DFT-r2SCAN run on Ti3VMo [P21/m] finished: g(E_F) = 0.97 per eV per atom
DFT-r2SCAN run on Pd5PtCu6 [C2/m] finished: g(E_F) = 0.43 per eV per atom
DFT-r2SCAN run on InAu6Ca5 [Immm, no. 71] finished: g(E_F) = 0.50 per eV per atom
DFT-r2SCAN run on Zn3Ru2La2 [C2/m, no. 12] finished: g(E_F) = 0.55 per eV per atom